DFT results

According to DFT-r2SCAN, YCu2InO4 [P-3m1, #164] has an electronic permittivity of 4.88, an ionic permittivity of 4.40, a refractive index of 2.21, a birefringence of 0.179, a reflectance below the gap of 0.142 and an electronic polarisability of 15.6 Å³ per formula unit.
At the r2SCAN+U+rVV10 level, HgCrBr3 [R-3, #148] shows an other spins edge below the valence band top of 0.02 eV and an other spins edge above the conduction band bottom of 1.24 eV.